{"compound": "gamma-trizinc diphosphate", "system": "at 300 K", "method": "r2SCAN meta-GGA", "κph ∥ a [W/m-K]": 1.6, "lattice contribution to the b-axis thermal conductivity [W/m-K]": 0.96, "lattice part of the thermal conductivity along c [W/m-K]": 1.6}
{"compound": "Pt2KSe3", "space_group": "R-3m", "system": "at 600 K", "method": "r²SCAN+rVV10", "lattice thermal conductivity (kL) [W/m-K]": 1.7, "kL (no isotope scattering) [W/m-K]": 1.7, "lattice thermal conductivity at a grain size of 100 nm [W/m-K]": 1.2, "phonon thermal diffusivity [mm²/s]": 1.0, "volumetric heat capacity at constant volume [MJ/(m³ K)]": 1.64, "heat-capacity-weighted phonon–phonon linewidth in per cent of frequency": 2.7}
{"compound": "LaVO4 (lanthanum orthovanadate)", "space_group": "P21/c", "system": "at 300 K", "method": "r2SCAN meta-GGA", "lattice thermal conductivity (kL) [W/m-K]": 2.3, "kL (no isotope scattering) [W/m-K]": 2.3, "lattice thermal conductivity at a grain size of 100 nm [W/m-K]": 1.9, "phonon thermal diffusivity [mm²/s]": 1.0, "volumetric heat capacity at constant volume [MJ/(m³ K)]": 2.24, "heat-capacity-weighted phonon–phonon linewidth in per cent of frequency": 3.0}
{"compound": "W2SeS3", "space_group": "Pm", "system": "at 600 K", "method": "r²SCAN+rVV10", "κph ∥ a [W/m-K]": 40, "lattice contribution to the b-axis thermal conductivity [W/m-K]": 45, "lattice part of the thermal conductivity along c [W/m-K]": 11}
{"compound": "orpiment (As2S3)", "space_group": "P21/c", "system": "at 300 K", "method": "r²SCAN+rVV10", "κph ∥ a [W/m-K]": 3.0, "lattice contribution to the b-axis thermal conductivity [W/m-K]": 0.96, "lattice part of the thermal conductivity along c [W/m-K]": 6.0, "measured": "As2S3 (amorphous): thermal conductivity = 0.17 W/(m K) (300 K); As2S3 (amorphous, glass): thermal conductivity = 0.1674 W/(m K) (313 K)"}
{"compound": "NbGdNaKO5", "space_group": "P4/nmm", "system": "at 300 K", "method": "r2SCAN meta-GGA", "lattice thermal conductivity (kL) [W/m-K]": 2.5, "kL (no isotope scattering) [W/m-K]": 2.5, "lattice thermal conductivity at a grain size of 100 nm [W/m-K]": 2.0, "phonon thermal diffusivity [mm²/s]": 1.1, "volumetric heat capacity at constant volume [MJ/(m³ K)]": 2.29, "heat-capacity-weighted phonon–phonon linewidth in per cent of frequency": 5.5}
{"compound": "Ga2BaSe4", "space_group": "I422", "system": "at 600 K", "method": "r²SCAN+rVV10", "κph ∥ a [W/m-K]": 0.76, "lattice contribution to the b-axis thermal conductivity [W/m-K]": 0.76, "lattice part of the thermal conductivity along c [W/m-K]": 2.5}
{"compound": "Mn2ZnO6", "space_group": "P-31m", "system": "at 600 K", "method": "r²SCAN+U", "remark": "metallic, and in good metals electrons carry most of the heat; the lattice part leaves out scattering by electrons, so may be too high", "lattice thermal conductivity (kL) [W/m-K]": 3.4, "kL (no isotope scattering) [W/m-K]": 3.4, "lattice thermal conductivity at a grain size of 100 nm [W/m-K]": 2.9, "phonon thermal diffusivity [mm²/s]": 0.87, "volumetric heat capacity at constant volume [MJ/(m³ K)]": 3.94, "heat-capacity-weighted phonon–phonon linewidth in per cent of frequency": 5.1}
{"compound": "CoSr3ON2", "space_group": "P4/mmm", "system": "at 600 K", "method": "r2SCAN meta-GGA", "κph ∥ a [W/m-K]": 2.5, "lattice contribution to the b-axis thermal conductivity [W/m-K]": 2.5, "lattice part of the thermal conductivity along c [W/m-K]": 3.0}
{"compound": "vaterite-type gadolinium orthoborate", "space_group": "C2/c", "system": "at 600 K", "method": "r2SCAN meta-GGA", "κph ∥ a [W/m-K]": 3.4, "lattice contribution to the b-axis thermal conductivity [W/m-K]": 3.4, "lattice part of the thermal conductivity along c [W/m-K]": 4.2}
{"compound": "BaZn2Si2O7", "space_group": "Cmcm", "system": "at 300 K", "method": "r2SCAN meta-GGA", "κph ∥ a [W/m-K]": 3.3, "lattice contribution to the b-axis thermal conductivity [W/m-K]": 2.0, "lattice part of the thermal conductivity along c [W/m-K]": 2.9}
{"compound": "AuAsSe", "space_group": "Pca21", "system": "at 300 K", "method": "r²SCAN+rVV10", "lattice thermal conductivity (kL) [W/m-K]": 8.1, "kL (no isotope scattering) [W/m-K]": 8.2, "lattice thermal conductivity at a grain size of 100 nm [W/m-K]": 4.5, "phonon thermal diffusivity [mm²/s]": 4.8, "volumetric heat capacity at constant volume [MJ/(m³ K)]": 1.69, "heat-capacity-weighted phonon–phonon linewidth in per cent of frequency": 0.71}
{"compound": "Cu2O3", "space_group": "Fdd2", "system": "at 300 K", "method": "r2SCAN meta-GGA", "κph ∥ a [W/m-K]": 37, "lattice contribution to the b-axis thermal conductivity [W/m-K]": 30, "lattice part of the thermal conductivity along c [W/m-K]": 16}
{"compound": "ZnCu2SiTe2S2", "space_group": "C2", "system": "at 300 K", "method": "r2SCAN meta-GGA", "lattice thermal conductivity (kL) [W/m-K]": 5.9, "kL (no isotope scattering) [W/m-K]": 6.0, "lattice thermal conductivity at a grain size of 100 nm [W/m-K]": 2.5, "phonon thermal diffusivity [mm²/s]": 3.4, "volumetric heat capacity at constant volume [MJ/(m³ K)]": 1.74, "heat-capacity-weighted phonon–phonon linewidth in per cent of frequency": 2.4}
{"compound": "Sm3NiGaS7", "space_group": "P63", "system": "at 300 K", "method": "r2SCAN meta-GGA", "lattice thermal conductivity (kL) [W/m-K]": 1.7, "kL (no isotope scattering) [W/m-K]": 1.7, "lattice thermal conductivity at a grain size of 100 nm [W/m-K]": 1.2, "phonon thermal diffusivity [mm²/s]": 0.95, "volumetric heat capacity at constant volume [MJ/(m³ K)]": 1.79, "heat-capacity-weighted phonon–phonon linewidth in per cent of frequency": 2.0}
{"compound": "Li2O2 (dilithium peroxide)", "space_group": "Pnma", "system": "at 300 K", "method": "r2SCAN meta-GGA", "κph ∥ a [W/m-K]": 6.0, "lattice contribution to the b-axis thermal conductivity [W/m-K]": 9.1, "lattice part of the thermal conductivity along c [W/m-K]": 5.7}
{"compound": "Ni3(PO4)2·8H2O", "space_group": "C2/m", "system": "at 300 K", "method": "r²SCAN+U+rVV10", "κph ∥ a [W/m-K]": 4.9, "lattice contribution to the b-axis thermal conductivity [W/m-K]": 2.2, "lattice part of the thermal conductivity along c [W/m-K]": 7.3}
{"compound": "PtPdTeO6", "space_group": "P-31c", "system": "at 300 K", "method": "r2SCAN meta-GGA", "κph ∥ a [W/m-K]": 20, "lattice contribution to the b-axis thermal conductivity [W/m-K]": 20, "lattice part of the thermal conductivity along c [W/m-K]": 9.6}
{"compound": "EuKSiS4", "space_group": "P21", "system": "at 300 K", "method": "r2SCAN meta-GGA", "lattice thermal conductivity (kL) [W/m-K]": 0.74, "kL (no isotope scattering) [W/m-K]": 0.74, "lattice thermal conductivity at a grain size of 100 nm [W/m-K]": 0.59, "phonon thermal diffusivity [mm²/s]": 0.51, "volumetric heat capacity at constant volume [MJ/(m³ K)]": 1.43, "heat-capacity-weighted phonon–phonon linewidth in per cent of frequency": 3.7}
{"compound": "PtS2 (platinum disulphide)", "space_group": "R-3m", "system": "at 600 K", "method": "r²SCAN+rVV10", "lattice thermal conductivity (kL) [W/m-K]": 38, "kL (no isotope scattering) [W/m-K]": 38, "lattice thermal conductivity at a grain size of 100 nm [W/m-K]": 19, "phonon thermal diffusivity [mm²/s]": 18, "volumetric heat capacity at constant volume [MJ/(m³ K)]": 2.08, "heat-capacity-weighted phonon–phonon linewidth in per cent of frequency": 0.64}
{"compound": "Na6MnS4", "space_group": "P63mc", "system": "at 300 K", "method": "r2SCAN meta-GGA", "lattice thermal conductivity (kL) [W/m-K]": 1.5, "kL (no isotope scattering) [W/m-K]": 1.5, "lattice thermal conductivity at a grain size of 100 nm [W/m-K]": 1.2, "phonon thermal diffusivity [mm²/s]": 0.82, "volumetric heat capacity at constant volume [MJ/(m³ K)]": 1.78, "heat-capacity-weighted phonon–phonon linewidth in per cent of frequency": 3.7}
{"compound": "SnBa3O", "space_group": "Imma", "system": "at 300 K", "method": "r²SCAN+rVV10", "lattice thermal conductivity (kL) [W/m-K]": 0.99, "kL (no isotope scattering) [W/m-K]": 0.99, "lattice thermal conductivity at a grain size of 100 nm [W/m-K]": 0.94, "phonon thermal diffusivity [mm²/s]": 0.79, "volumetric heat capacity at constant volume [MJ/(m³ K)]": 1.25, "heat-capacity-weighted phonon–phonon linewidth in per cent of frequency": 7.3}
{"compound": "Gd2MoO12Se3", "space_group": "P-1", "system": "at 600 K", "method": "r2SCAN meta-GGA", "lattice thermal conductivity (kL) [W/m-K]": 1.9, "kL (no isotope scattering) [W/m-K]": 1.9, "lattice thermal conductivity at a grain size of 100 nm [W/m-K]": 1.6, "phonon thermal diffusivity [mm²/s]": 0.67, "volumetric heat capacity at constant volume [MJ/(m³ K)]": 2.82, "heat-capacity-weighted phonon–phonon linewidth in per cent of frequency": 3.6}
{"compound": "HfMn3Ba4O12", "space_group": "R-3m", "system": "at 600 K", "method": "r²SCAN+U", "κph ∥ a [W/m-K]": 2.8, "lattice contribution to the b-axis thermal conductivity [W/m-K]": 2.8, "lattice part of the thermal conductivity along c [W/m-K]": 3.0}
{"compound": "GaSiTe3", "space_group": "P-31m", "system": "at 300 K", "method": "r²SCAN+rVV10", "lattice thermal conductivity (kL) [W/m-K]": 1.3, "kL (no isotope scattering) [W/m-K]": 1.3, "lattice thermal conductivity at a grain size of 100 nm [W/m-K]": 0.94, "phonon thermal diffusivity [mm²/s]": 0.94, "volumetric heat capacity at constant volume [MJ/(m³ K)]": 1.33, "heat-capacity-weighted phonon–phonon linewidth in per cent of frequency": 4.9}
{"compound": "Ca4RuO6", "space_group": "R-3c", "system": "at 300 K", "method": "r2SCAN meta-GGA", "lattice thermal conductivity (kL) [W/m-K]": 5.1, "kL (no isotope scattering) [W/m-K]": 5.1, "lattice thermal conductivity at a grain size of 100 nm [W/m-K]": 3.9, "phonon thermal diffusivity [mm²/s]": 1.9, "volumetric heat capacity at constant volume [MJ/(m³ K)]": 2.65, "heat-capacity-weighted phonon–phonon linewidth in per cent of frequency": 2.1}
{"compound": "Na2Mg(SeO4)2·2H2O", "space_group": "P-1", "system": "at 300 K", "method": "r2SCAN meta-GGA", "lattice thermal conductivity (kL) [W/m-K]": 1.9, "kL (no isotope scattering) [W/m-K]": 1.9, "lattice thermal conductivity at a grain size of 100 nm [W/m-K]": 1.7, "phonon thermal diffusivity [mm²/s]": 0.76, "volumetric heat capacity at constant volume [MJ/(m³ K)]": 2.47}
{"compound": "AlAgGe2O6", "space_group": "C2/c", "system": "at 300 K", "method": "r2SCAN meta-GGA", "lattice thermal conductivity (kL) [W/m-K]": 1.6, "kL (no isotope scattering) [W/m-K]": 1.6, "lattice thermal conductivity at a grain size of 100 nm [W/m-K]": 1.5, "phonon thermal diffusivity [mm²/s]": 0.74, "volumetric heat capacity at constant volume [MJ/(m³ K)]": 2.19, "heat-capacity-weighted phonon–phonon linewidth in per cent of frequency": 4.3}
{"compound": "ordered W0.75Mo0.25Se0.5S1.5", "space_group": "P3m1", "system": "at 600 K", "method": "r²SCAN+rVV10", "lattice thermal conductivity (kL) [W/m-K]": 41, "kL (no isotope scattering) [W/m-K]": 45, "lattice thermal conductivity at a grain size of 100 nm [W/m-K]": 19, "phonon thermal diffusivity [mm²/s]": 19, "volumetric heat capacity at constant volume [MJ/(m³ K)]": 2.13, "heat-capacity-weighted phonon–phonon linewidth in per cent of frequency": 0.40}
{"compound": "Mn2HPO3F2", "space_group": "Pnma", "system": "at 600 K", "method": "r²SCAN+U", "lattice thermal conductivity (kL) [W/m-K]": 2.0, "kL (no isotope scattering) [W/m-K]": 2.0, "lattice thermal conductivity at a grain size of 100 nm [W/m-K]": 1.8, "phonon thermal diffusivity [mm²/s]": 0.66, "volumetric heat capacity at constant volume [MJ/(m³ K)]": 3.00, "heat-capacity-weighted phonon–phonon linewidth in per cent of frequency": 5.9}
{"compound": "MoLaO4", "space_group": "Cmcm", "system": "at 600 K", "method": "r²SCAN+U", "lattice thermal conductivity (kL) [W/m-K]": 2.7, "kL (no isotope scattering) [W/m-K]": 2.7, "lattice thermal conductivity at a grain size of 100 nm [W/m-K]": 2.3, "phonon thermal diffusivity [mm²/s]": 1.1, "volumetric heat capacity at constant volume [MJ/(m³ K)]": 2.53, "heat-capacity-weighted phonon–phonon linewidth in per cent of frequency": 7.3}
{"compound": "Y2BiO2", "space_group": "I4/mmm", "system": "at 600 K", "method": "r2SCAN meta-GGA", "remark": "metallic, and in good metals electrons carry most of the heat; the lattice part leaves out scattering by electrons, so may be too high", "lattice thermal conductivity (kL) [W/m-K]": 2.1, "kL (no isotope scattering) [W/m-K]": 2.1, "lattice thermal conductivity at a grain size of 100 nm [W/m-K]": 2.0, "phonon thermal diffusivity [mm²/s]": 1.1, "volumetric heat capacity at constant volume [MJ/(m³ K)]": 1.96, "heat-capacity-weighted phonon–phonon linewidth in per cent of frequency": 6.0}